compound, symmetry, theory, energy above the hull (EAH) [meV atom⁻¹], E_coh [eV per atom], density of states at the Fermi energy [per eV per atom], Sommerfeld parameter γ from the bare DOS at EF [mJ/(mol K²)], mass density [g/cc], energy of formation including the spin-orbit interaction [eV per atom]
Na2ScPaTe4, P2/m, r2SCAN+rVV10, 23, 4.14, 0.32, 6.00, 5.75, -1.214